{"formula": "TlMg₇Zn₆Te₇Se₇", "sg": "R3, #146", "case": "(01-12)-oriented surface", "xc": "r2SCAN meta-GGA", "surface energy σ [J/m2]": 0.44}
{"formula": "YAg2F6", "sg": "C2/m", "xc": "r2SCAN+SOC", "orbital moment per Ag atom for M ∥ [0.52 0 1] [μB]": 0.043, "orbital moment per Ag atom for M ∥ [−0.90 0 1] [μB]": 0.062}
{"formula": "tetragonal NbIr(110)/cubic BaZrO₃(110) stack", "xc": "r2SCAN+rVV10 with HSE06 band edges", "remark": "this method failed a lab check: a barrier's change between two metals on one substrate", "n-type SBH [eV]": 0.536, "p-type SBH [eV]": 4.14}
{"formula": "Hf3Co4Pd2In3", "sg": "I4/mmm", "case": "double counting: fixed, bands: r2scan, kelvin: 600", "xc": "r2SCAN+DMFT at 600 K with a fixed double counting, paramagnetic", "charge gap of the paramagnetic DMFT solution [eV]": 0.0, "largest long-time local moment (z component, paramagnetic DMFT) [μB]": 0.50, "largest equal-time local moment ⟨m_z²⟩^(1/2) from dynamical mean-field theory (DMFT) [μB]": 1.46}
{"formula": "NOClF₄", "sg": "I4cm, #108", "xc": "r2SCAN+rVV10", "shear elastic modulus [GPa]": 7.6, "Young modulus [GPa]": 20.7, "negative ratio of transverse to axial strain": 0.37, "density [g cm⁻³]": 2.46, "incompressibility K [GPa]": 23.5, "universal anisotropy index (5G_V/GR + KV/KR − 6)": 1.0}
{"formula": "MnGa₂TeO₈", "sg": "Cmmm, #65", "xc": "r2SCAN+U", "magnetic ordering temperature in the mean-field approximation [K]": 17, "paramagnetic Curie temperature θp [K]": -19}
{"formula": "MgGaSnS₄", "sg": "Imma, #74", "xc": "r2SCAN meta-GGA", "average Bader volume of Mg [Å3]": 5.7, "average Bader volume of Ga [Å3]": 13.5, "average Bader volume of Sn [Å3]": 16.9, "average Bader volume of S [Å3]": 28.0}
{"formula": "CuPt-ordered InGaP2", "sg": "R3m", "case": "electrons", "xc": "HSE06+SOC", "maximum PF/τ at 300 K [×10¹⁰ W/(m K² s)]": 4.4, "maximum PF/τ at 600 K [×10¹⁰ W/(m K² s)]": 19, "maximum PF/τ at 900 K [×10¹⁰ W/(m K² s)]": 44}
{"formula": "HfTi₄Se₈", "sg": "R-3m, #166", "xc": "r2SCAN+SOC", "magnetic anisotropy constant K [MJ/m³]": -0.071, "magneto-crystalline anisotropy energy E_MCA [meV per magnetic atom]": -0.031, "spin part of the magnetisation [T]": 0.05}
{"formula": "Ti₂MoCu", "sg": "Fm-3m, #225", "xc": "EAM (force field)", "bulk modulus B0 [GPa]": 125}
{"formula": "PdZrF6", "sg": "Fm-3m", "xc": "HSE06 hybrid DFT", "remark": "the magnetic order is undecided", "largest atom-resolved magnetic moment [μB]": 1.52, "μ0M [T]": 0.00}
{"formula": "ScPtZn₃", "sg": "P2₁/m, #11", "xc": "r2SCAN meta-GGA", "NN Pt–Zn separation [Å]": 2.50, "distance between nearest zinc atoms [Å]": 2.51, "NN Sc–Pt separation [Å]": 2.80}
{"formula": "monolayer antimonene in contact with Ir(110)", "xc": "r2SCAN+rVV10 with HSE06 band edges", "remark": "the sheet didn't stay whole; this method failed a lab check: a barrier's change between two contacts, against spectra", "n-type SBH [eV]": 0.892, "p-type SBH [eV]": 0.578}
{"formula": "CaCuSF", "sg": "P4/nmm, #129", "case": "sulfur-site vacancy", "xc": "r2SCAN with HSE06 band edges", "remark": "further charges may be stable", "trap level Et − Ev (0/1-) [eV]": 2.70, "trap depth Ec − Et (0/1-) [eV]": 0.19, "trap level Et − Ev (1-/2-) [eV]": 2.75, "trap depth Ec − Et (1-/2-) [eV]": 0.14}
{"formula": "tetragonal YC2", "sg": "I4/mmm", "xc": "HSE06 hybrid DFT", "remark": "doubtful: it includes the strain energy of another functional's geometry", "formation energy from the elements [eV atom⁻¹]": -0.30, "experiment": "formation enthalpy -113 kJ/mol (tetragonal, 298 K)"}
{"formula": "Sc₂Ta₂C₃", "sg": "R-3m, #166", "case": "(0001)-oriented surface", "xc": "r2SCAN meta-GGA", "remark": "on (0001), next to Sc", "kinetic barrier to dissociation of surface-bound NH₃ with the r2SCAN meta-GGA [eV]": 0.37, "energy of the NH₃ dissociation transition state with the r2SCAN functional [eV]": -0.629, "adsorption energy ΔE_ads of NH₃ dissociated into neighboring fragments, calculated with r2SCAN [eV]": -3.35}